Simulation summary

Task: estimate the r2SCAN+rVV10 result for B2 F7 Rb1 (C2, #5).
Answer: volume 13.7 Å3/atom

Task: estimate the DFT-PBEsol result for HgPb2 (I4/mmm).
Answer: logarithmic average phonon frequency ω_log 4.4 meV, intrinsic London penetration depth 36 nm, clean-limit coherence length 233 nm, superconducting gap variation over the Fermi surface 30 %, product λ⟨ω²⟩ of EPC constant and mean square phonon frequency 33 meV² and depairing current density J_d of the defect-free crystal 34 MA/cm²

Q: What does r2SCAN+rVV10 give for Cl9 Cs3 Zr2 (P63/mmc, #194)?
A: The net magnetization is 0.00 μB/atom.

Task: estimate the r2SCAN+U result for Cu1 F6 Ni1 (R-3, #148).
Answer: Δ(E_AFM − E_FM) per +1% volumetric strain -5.56 meV per magnetic atom, moment magnitude with parallel spin alignment relative to that with antiparallel alignment 1.05 and relative decrease in the AFM stabilization energy for a 1% volume expansion -3.7 %

Q: What does r2SCAN+rVV10 with independent particles and HSE06's gap give for SnWO4 (P21/c)?
A: The high-frequency dielectric constant ε_∞ in the independent-particle approximation is 4.80, the Abbe number is 14.5, the polarization anisotropy of the absorption onset is 0.55 eV and the absorption coefficient at 589 nm is 0.00 per μm.

Q: What does DFT-HSE06 give for Ba1 Na2 S2 (P-3m1, #164)?
A: The computed minimum direct band gap is 4.00 eV.

Task: estimate the PET-MAD-S 1.6 (machine-learned potential) result for As1 Ga1 In1 P1 (P-4m2, #115) (+1.5% (001) biaxial strain, out-of-plane dimension fixed) (remark: without LO-TO splitting).
Answer: highest optical phonon frequency at Γ 330 cm⁻¹

Q: What does r2SCAN+rVV10 give for Al2 Mg1 Te4 (R-3m, #166)?
A: The sliding energy barrier is 1.48 meV/Å^2.

Task: estimate the PBEsol+DMFT at 600 K result for AgCoF3 (R-3c) (double counting: following, kelvin: 600).
Answer: smaller of the magnetic-ion shares of the valence and conduction band edge states in DMFT, taken as 0 when no gap exists or a wide band sets it 0.0 %

Q: What does DFT-r2SCAN give for Mn1 Pd7 (Fm-3m, #225)?
A: The volume is 14.9 Å3/atom.

Q: What does r2SCAN+rVV10 give for Ca1 F1 H1 (F-43m, #216)?
A: The net magnetization is 0.00 μB/atom.

Task: estimate the DFT-PBEsol result for C3 Nb1 Ti2 (P-3m1, #164).
Answer: product of resistivity and electron mean free path along the c direction 10.34 10⁻¹⁶ Ω m²

Q: What does DFT-HSE06 give for Ba(N3)2 (C2/m)?
A: The volume is 18.3 Å3/atom.

Task: estimate the r2SCAN+rVV10 result for Cs3Mo5S10Cl3 (P21).
Answer: computed minimum direct band gap 1.60 eV

Q: What does DFT-PBEsol give for Ag1 Ir1 W2 (Pmm2, #25)?
A: The DOS near E_F (about ±0.2 eV) is 0.654 states/eV per atom, the average Fermi velocity is 3.944 10⁵ m/s, the G_VRH is 131.9 GPa, the polycrystalline Young's modulus (Hill) is 344.2 GPa, the isotropically averaged Drude plasma energy is 4.769 eV and the ρ_0λ averaged over transport directions is 9.978 10⁻¹⁶ Ω m².

Q: What does r2SCAN+D4 give for Al1 C1 N1 Si1 (R3m, #160)?
A: The volumetric mass density is 3.26 g/cc.